Co2PdNiGe4 (Pm) was studied in PET-OMat-S (machine-learned potential), where its conventional cell volume (8 atoms) equals 113.4 Å³ and its volume per atom equals 14.18 Å³.
Within PBE, trigonal Cd2SSe (P3m1, No. 156) is found to have a conventional cell volume of 113.4 Å³ and a number of formula units Z of 1.
Mn2N (P42/mnm) was studied in r²SCAN, where its conventional cell volume equals 63.66 Å³, its number of atoms in the cell equals 6 and its volume per atom equals 10.61 Å³.
monoclinic Al3GaO6 (Cm, No. 8) was studied in PET-OMAD-S (machine-learned potential), where its conventional cell volume (20 atoms) equals 195.2 Å³ and its volume per atom equals 9.761 Å³.
Within r²SCAN, hexagonal La2NiP2 (P63/mmc, No. 194) is found to have a conventional cell volume of 224.7 Å³ and a number of formula units Z of 2.
Within BEEF-vdW, orthorhombic Ag2CrO4 is found to have a conventional cell volume (28 atoms) of 425.0 Å³.
hexagonal CoP (P63/mmc, No. 194) was studied in PET-OMat-S (machine-learned potential), where its conventional cell volume equals 47.84 Å³, its number of formula units Z equals 2 and its volume per atom equals 11.96 Å³.
Within r2SCAN+rVV10, hexagonal CrV2Te3 (P6322, No. 182) is found to have a conventional cell volume (Z = 2) of 273.2 Å³.